{"compound": "Sr2Ga3Al4Sn", "space_group": "P-4m2", "method": "r²SCAN", "ε1 at 633 nm": 5.7, "optical dielectric constant (imaginary part, 633 nm)": 29}